We ran r2SCAN on Cu2CdSnSe3Te (space group No. 39) and found that its formation energy is -0.40 eV per atom.
When Nb2CoAl3 (space group P63/mmc) is calculated with r2SCAN, the formation energy is -0.47 eV per atom.
We ran r2SCAN on Y4InC2Bi (space group P-6m2) and found that its formation energy is -0.64 eV per atom.
We ran r2SCAN+rVV10 on Zn2Mg3Te5 (space group No. 119) (remark: doubtful: it includes the strain energy of another functional's geometry) and found that its formation energy is -0.81 eV per atom.